With DFT-r2SCAN, we obtain for KNa2As (space group Fm-3m) a net magnetization of 0.0 μ_B/atom.
Calculations on Pb₂C (space group P4₂/mnm, no. 136) with rev-vdW-DF2 yield a net magnetization of 0.0 μ_B/atom.
With vdW-DF3-opt2, we obtain for KPdO (space group Cmme, no. 67) (remark: the magnetic order is undecided) a net magnetization of 0.1 μ_B/atom.
Calculations on RaSr₂SeBr₄ (space group I4/mcm, no. 140) with r2SCAN+rVV10 yield a net magnetization of 0.0 μ_B/atom.